Computed values

Compound & Space group & Theory & Result \\
\hline
CaCoF$_5$ & C2/c, monoclinic & DFT-HSE06 & sizes of the largest moments within atomic spheres (Co) 3.17 μB; sizes of the largest moments within atomic spheres (F) 0.15 μB \\
Ba2Cu2PtO6 & R-3m & DFT-HSE06 & sizes of the largest moments within atomic spheres (Cu) 0.62 μB; sizes of the largest moments within atomic spheres (O) 0.12 μB \\
Co$_2$PtSi$_2$ & P4/mbm, tetragonal & DFT-HSE06 & sizes of the largest moments within atomic spheres (Co) 0.91 μB; sizes of the largest moments within atomic spheres (Pt) 0.12 μB \\
KCoInCl$_6$ & C2, monoclinic & DFT-HSE06 & sizes of the largest moments within atomic spheres (Co) 2.69 μB \\
CuFe$_3$(PO$_4$)$_4$ & Pm, monoclinic & DFT-HSE06 & sizes of the largest moments within atomic spheres (Fe) 4.01 μB; sizes of the largest moments within atomic spheres (Cu) 1.09 μB; sizes of the largest moments within atomic spheres (O) 0.11 μB \\
Cu2(OH)3Cl & P21/c & DFT-HSE06 & sizes of the largest moments within atomic spheres (Cu) 0.77 μB \\
CuV2F12 & P-1 & DFT-HSE06 & sizes of the largest moments within atomic spheres (Cu) 0.83 μB \\
HgWCl$_4$ & P-1, triclinic & DFT-HSE06 & sizes of the largest moments within atomic spheres (W) 1.78 μB \\